NaLiGeF6 (P312) / r2SCAN shifted to the HSE06 gap / static index of refraction (electronic only): 1.38 / optical dielectric constant: 1.90 / index of refraction n for 589 nm light: 1.38 / Δn (long-wavelength limit): 0.009 / double refraction for 589 nm light: 0.009 / Abbe value: 110
Cs1 O7 Sc1 V2 (C2, No. 5) / r2SCAN shifted to the HSE06 gap / static index of refraction (electronic only): 1.81 / optical dielectric constant: 3.26 / index of refraction n for 589 nm light: 1.85 / Δn (long-wavelength limit): 0.135 / double refraction for 589 nm light: 0.152 / Abbe value: 28
Ba2 Hg1 O6 Te1 (C2/m, No. 12) / r2SCAN shifted to the HSE06 gap / static index of refraction (electronic only): 2.10 / optical dielectric constant: 4.40 / index of refraction n for 589 nm light: 2.19 / Δn (long-wavelength limit): 0.067 / double refraction for 589 nm light: 0.076 / photon energy hν at the 1 per micron onset of direct absorption: 2.74 eV
C2 F1 K1 O6 Pb2 (P6$_{3}$/mmc, No. 194) / r2SCAN+rVV10 shifted to the HSE06 gap / static index of refraction (electronic only): 1.89 / optical dielectric constant: 3.56 / index of refraction n for 589 nm light: 1.93 / Δn (long-wavelength limit): 0.204 / double refraction for 589 nm light: 0.221 / Abbe value: 32
Li2H4TeO6 (C2/c) / r2SCAN+rVV10 shifted to the HSE06 gap / static index of refraction (electronic only): 1.71 / optical dielectric constant: 2.93 / index of refraction n for 589 nm light: 1.73 / Δn (long-wavelength limit): 0.025 / double refraction for 589 nm light: 0.024 / Abbe value: 55
BaS2 (C2/c) / r2SCAN+rVV10 shifted to the HSE06 gap / static index of refraction (electronic only): 2.17 / optical dielectric constant: 4.71 / index of refraction n for 589 nm light: 2.28 / Δn (long-wavelength limit): 0.341 / double refraction for 589 nm light: 0.418 / photon energy hν at the 1 per micron onset of direct absorption: 2.93 eV
F6 Sn1 Tl2 Zn1 (R$\bar{3}$, No. 148) / r2SCAN shifted to the HSE06 gap / static index of refraction (electronic only): 1.90 / optical dielectric constant: 3.60 / index of refraction n for 589 nm light: 1.96 / Δn (long-wavelength limit): 0.020 / double refraction for 589 nm light: 0.030 / Abbe value: 20
MnIn2VCl6 (P-1) / r2SCAN+U shifted to the HSE06 gap / static index of refraction (electronic only): 2.01 / optical dielectric constant: 4.06 / index of refraction n for 589 nm light: 2.08 / Δn (long-wavelength limit): 0.010 / double refraction for 589 nm light: 0.008 / Abbe value: 21
In2 Li3 O6 Sc1 (C2/m, No. 12) / r2SCAN shifted to the HSE06 gap / static index of refraction (electronic only): 1.90 / optical dielectric constant: 3.63 / index of refraction n for 589 nm light: 1.94 / Δn (long-wavelength limit): 0.068 / double refraction for 589 nm light: 0.072 / Abbe value: 37
C$_{16}$H$_{12}$Ca$_{3}$N$_{2}$O$_{16}$ (P$\bar{1}$, No. 2) / r2SCAN+rVV10 shifted to the HSE06 gap / static index of refraction (electronic only): 1.70 / optical dielectric constant: 2.88 / index of refraction n for 589 nm light: 1.73 / Δn (long-wavelength limit): 0.273 / double refraction for 589 nm light: 0.304 / Abbe value: 27
C$_{18}$H$_{13}$Cl$_{2}$NO$_{2}$ (P$\bar{1}$, No. 2) / r2SCAN+rVV10 shifted to the HSE06 gap / static index of refraction (electronic only): 1.84 / optical dielectric constant: 3.38 / index of refraction n for 589 nm light: 1.91 / Δn (long-wavelength limit): 0.376 / double refraction for 589 nm light: 0.449 / Abbe value: 14
Cd2 K6 O5 (Cm, No. 8) / r2SCAN shifted to the HSE06 gap / static index of refraction (electronic only): 1.78 / optical dielectric constant: 3.16 / index of refraction n for 589 nm light: 1.88 / Δn (long-wavelength limit): 0.129 / double refraction for 589 nm light: 0.199 / photon energy hν at the 1 per micron onset of direct absorption: 2.57 eV
Ge1 O5 Sr1 Ti1 (C2/c, No. 15) / r2SCAN shifted to the HSE06 gap / static index of refraction (electronic only): 1.98 / optical dielectric constant: 3.93 / index of refraction n for 589 nm light: 2.04 / Δn (long-wavelength limit): 0.171 / double refraction for 589 nm light: 0.200 / Abbe value: 25
C$_{13}$H$_{8}$CuF$_{3}$N$_{2}$Se (C2/m, No. 12) / r2SCAN+rVV10 shifted to the HSE06 gap / static index of refraction (electronic only): 1.94 / optical dielectric constant: 3.75 / index of refraction n for 589 nm light: 2.10 / Δn (long-wavelength limit): 0.486 / double refraction for 589 nm light: 0.699 / photon energy hν at the 1 per micron onset of direct absorption: 1.97 eV
Ca8P5H (I-4) / r2SCAN shifted to the HSE06 gap / static index of refraction (electronic only): 2.68 / optical dielectric constant: 7.20 / index of refraction n for 589 nm light: 3.09 / Δn (long-wavelength limit): 0.046 / double refraction for 589 nm light: 0.080 / photon energy hν at the 1 per micron onset of direct absorption: 2.46 eV
Br9 Cs3 Ho2 (R$\bar{3}$c, No. 167) / r2SCAN+rVV10 shifted to the HSE06 gap / static index of refraction (electronic only): 1.81 / optical dielectric constant: 3.27 / index of refraction n for 589 nm light: 1.84 / Δn (long-wavelength limit): 0.019 / double refraction for 589 nm light: 0.022 / Abbe value: 32
In1 Ir2 Sb1 Ta2 (I$\bar{4}$2d, No. 122) / r2SCAN shifted to the HSE06 gap / static index of refraction (electronic only): 3.97 / optical dielectric constant: 15.8 / index of refraction n for 589 nm light: 4.95 / Δn (long-wavelength limit): 0.007 / double refraction for 589 nm light: 0.009 / photon energy hν at the 1 per micron onset of direct absorption: 1.81 eV
FrVTe2 (C2/c) / r2SCAN+rVV10 shifted to the HSE06 gap / static index of refraction (electronic only): 2.81 / optical dielectric constant: 7.87 / index of refraction n for 589 nm light: 2.17 / Δn (long-wavelength limit): 0.834 / double refraction for 589 nm light: 0.549 / photon energy hν at the 1 per micron onset of direct absorption: 0.80 eV
Ge1 Li4 Mn1 O6 (C2, No. 5) / r2SCAN+U shifted to the HSE06 gap / static index of refraction (electronic only): 2.01 / optical dielectric constant: 4.03 / index of refraction n for 589 nm light: 2.07 / Δn (long-wavelength limit): 0.109 / double refraction for 589 nm light: 0.126 / Abbe value: 23
Br1 O4 Yb3 (Cmcm, No. 63) / r2SCAN shifted to the HSE06 gap / static index of refraction (electronic only): 1.86 / optical dielectric constant: 3.46 / index of refraction n for 589 nm light: 1.89 / Δn (long-wavelength limit): 0.047 / double refraction for 589 nm light: 0.055 / Abbe value: 43
In1 La1 S2 (P6$_{3}$/mmc, No. 194) / r2SCAN+rVV10 shifted to the HSE06 gap / static index of refraction (electronic only): 2.66 / optical dielectric constant: 7.10 / index of refraction n for 589 nm light: 2.94 / Δn (long-wavelength limit): 0.021 / double refraction for 589 nm light: 0.019 / photon energy hν at the 1 per micron onset of direct absorption: 2.66 eV
Al1 Cu2 O4 Sc1 (P$\bar{3}$m1, No. 164) / r2SCAN shifted to the HSE06 gap / static index of refraction (electronic only): 2.17 / optical dielectric constant: 4.72 / index of refraction n for 589 nm light: 2.27 / Δn (long-wavelength limit): 0.189 / double refraction for 589 nm light: 0.246 / Abbe value: 15
C$_{18}$H$_{14}$ClP (P$\bar{1}$, No. 2) / r2SCAN+rVV10 shifted to the HSE06 gap / static index of refraction (electronic only): 1.85 / optical dielectric constant: 3.42 / index of refraction n for 589 nm light: 1.91 / Δn (long-wavelength limit): 0.142 / double refraction for 589 nm light: 0.162 / Abbe value: 19
K2 Pb1 S4 U1 (P2/m, No. 10) / r2SCAN+rVV10 shifted to the HSE06 gap / static index of refraction (electronic only): 2.25 / optical dielectric constant: 5.06 / index of refraction n for 589 nm light: 2.36 / Δn (long-wavelength limit): 0.200 / double refraction for 589 nm light: 0.272 / photon energy hν at the 1 per micron onset of direct absorption: 2.71 eV